Calculated properties

Mn₂TiGe (space group #225) by DFT (r2SCAN) → magnetic moment per formula unit 4.81 μB
LaCeN₂ (space group #166) by DFT (r2SCAN) (remark: the magnetic order is undecided) → magnetic moment per formula unit 0.00 μB